CdI2-type SiS2 [P-3m1] by RPA@r²SCAN -> ΔE (vs. I4/mcm phase) 73.24 meV/atom